[r²SCAN] YPdSn3 [Cmmm]: E_above_hull = 60 meV atom⁻¹, atomisation energy per atom = 4.14 eV atom⁻¹, density of states at the Fermi level = 0.27 per eV per atom, unrenormalised electronic heat capacity coefficient = 3.15 mJ/(mol K²), ρ_calc = 7.41 g/cc, ΔE_f with SOC = -0.538 eV atom⁻¹
[r²SCAN] Ir2Cu3Zn4 [No. 12]: E_above_hull = 57 meV atom⁻¹, atomisation energy per atom = 3.68 eV atom⁻¹, density of states at the Fermi level = 0.33 per eV per atom, unrenormalised electronic heat capacity coefficient = 6.93 mJ/(mol K²), ρ_calc = 11.9 g/cc, ΔE_f with SOC = -0.140 eV atom⁻¹